Computed values

| formula | space group | case | method | remark | result |
|---|---|---|---|---|---|
| Hg5O4Cl2 | Ibam, orthorhombic | - | DFT (r2SCAN) | - | calculated bandgap energy 0.59 eV |
| Cr4OF11 | P1 | - | r2SCAN+U and HSE06 | - | static εr 6.1 |
| La3Pd3Sb4 | I-43d, cubic | - | r2SCAN+rVV10 | - | dNN(Pd–Sb) 2.78 Å; dNN(La–Pd) 3.06 Å |
| Mn3FeB2 | Fmm2, orthorhombic | double counting: fixed, bands: r2scan, kelvin: 600 | r2SCAN+DMFT at 600 K with a fixed double counting | - | share of the density of states projected onto magnetic ions at the poorer gap edge in dynamical mean-field theory (0 if there is no gap or a wide band sets it) 0.00 % |
| ScNiPb | P-62m, hexagonal | - | DFT (r2SCAN) | - | number of 3d electrons per scandium atom in filled states 1.9; scandium 3d band centre (filled states only, Fermi level at zero) -2.02 eV; number of 3d electrons per nickel atom in filled states 8.9; nickel 3d band centre (filled states only, Fermi level at zero) -1.95 eV; number of 6s electrons per lead atom in filled states 1.5; lead 6s band centre (filled states only, Fermi level at zero) -9.53 eV |
| Ba2Pd3O5 | Cmmm, orthorhombic | 5 GPa | DFT (r2SCAN) | - | lattice parameter a 4.057 Å; lattice parameter b 20.51 Å; cell parameter along the c axis 3.653 Å; theoretical density 7.364 g/cm^3; average nearest-neighbor distance 2.156 Å; shortest center-to-vertex distance in the O coordination polyhedron 2.005 Å |
| BeSe(110) (F-43m)/KNdTe2(0001) (R-3m) junction | - | - | r2SCAN+rVV10 with HSE06 band edges | 4f levels left out | VBO (BeSe relative to KNdTe2) -3.17 eV; CBO (BeSe relative to KNdTe2) -1.43 eV |
| monoclinic zirconia | P21/c, monoclinic | Ge substituting for Zr (Ge(Zr)) | DFT (r2SCAN) | - | metastable (0/−1) CTL above the VBM 3.24 eV; metastable (−1/−2) CTL above the VBM 2.84 eV |